Computed values

Nb3SI3Br4 [P3m1] | r2SCAN+rVV10 | cell volume 306.7 Å³ | number of atoms in the cell 11
CeGa2Ni [Cmmm] | r2SCAN | cell volume (16 atoms) 303.0 Å³